Calculated properties

Task: estimate the r2SCAN result for strontium carbide-II.
Answer: calculated direct gap E$_g$,dir 2.856 eV